Computed values

Crystal  Symmetry  Theory  Remark  Result
Eu(OCN)2  Fdd2  r2SCAN+rVV10  -  unit cell volume 773.9 Å³; number of atoms in the cell 56
InGa2Al2N5  R3m  GGA-PBEsol  -  unit cell volume (hexagonal axes) 353.6 Å³; number of formula units Z 3
6H-cadmium iodide  P3̄m1, no. 164  SevenNet-l3i5+D3(BJ) (machine-learned potential)  -  unit cell volume 320.8 Å³; number of atoms in the cell 9
TaNaN₂  R3̄m, no. 166  r2SCAN+rVV10  -  unit cell volume (hexagonal axes) 141.2 Å³; number of formula units Z 3
BST50  P4/mmm, no. 123  GGA-PBEsol  -  unit cell volume 122.4 Å³; number of atoms in the cell 10
AuZr₂  I4/mmm, no. 139  r²SCAN  -  unit cell volume 126.8 Å³; number of formula units Z 2
La₂Si₂As₂P₃H  P2₁, no. 4  r²SCAN  -  unit cell volume (Z = 4) 854.0 Å³
ScBi₂TiO₆  R3, no. 146  MACE-MPA-0 (machine-learned potential)  doubtful: it relaxed to a cell whose proportions differ from the given one's by over 8%  unit cell volume (hexagonal axes) 408.6 Å³; number of formula units Z 3; volume per atom 13.62 Å³
IrCu72Si23  P-6m2  r²SCAN  -  unit cell volume 1120 Å³; number of formula units Z 1; volume per atom 11.67 Å³
CoPt₆Si₇  P4/mmm, no. 123  MACE-MPA-0 (machine-learned potential)  doubtful: it relaxed to a cell whose proportions differ from the given one's by over 8%  unit cell volume 192.2 Å³; number of formula units Z 1
TiPt₆Si₂  P6̄, no. 174  PET-OMat-S (machine-learned potential)  -  unit cell volume 136.8 Å³; number of formula units Z 1
chalcopyrite copper indium sulfide  I4̄2d, no. 122  r²SCAN  -  unit cell volume (Z = 4) 339.3 Å³
MoW₂Nb₂Ta  Amm2, no. 38  GGA-PBEsol  -  unit cell volume 197.0 Å³; number of formula units Z 2; volume per atom 16.42 Å³
Na2HgSnSe2S2  C2  r²SCAN  -  unit cell volume (16 atoms) 459.9 Å³
HfSe  P63/mmc  GGA-PBEsol  -  unit cell volume 74.47 Å³; number of atoms in the cell 4
rock-salt InN  Fm-3m  GFN1-xTB (tight binding)  -  unit cell volume 114.8 Å³; number of atoms in the cell 8
AgTa₄  I4/mmm, no. 139  EAM (force field)  -  unit cell volume 182.1 Å³; number of formula units Z 2
Ba₅As₂P  Ama2, no. 40  PET-MAD-S 1.6 (machine-learned potential)  -  unit cell volume (32 atoms) 1186 Å³
ZnCuMg₂O₄  R3m, no. 160  SevenNet-l3i5 (machine-learned potential)  -  unit cell volume (hexagonal axes, 24 atoms) 234.5 Å³
BiBaF₆  C2/m, no. 12  rev-vdW-DF2  doubtful: it relaxed to a cell whose proportions differ from the given one's by over 8%  unit cell volume 262.3 Å³; number of atoms in the cell 16
Rb₃Cs₅Te₄  Pm, no. 6  r²SCAN  -  unit cell volume 611.0 Å³; number of formula units Z 1
AgLiSc₂Te₄  Ima2, no. 46  PET-MAD-S 1.6 (machine-learned potential)  -  unit cell volume (Z = 4) 860.2 Å³; volume per atom 26.88 Å³
manganese(IV) oxyhydroxide  Cm, no. 8  r2SCAN+U  -  unit cell volume (Z = 4) 198.0 Å³; volume per atom 8.250 Å³
Zn₃PtSc₃Si₂  P6̄2m, no. 189  GGA-PBEsol  -  unit cell volume 147.8 Å³; number of atoms in the cell 9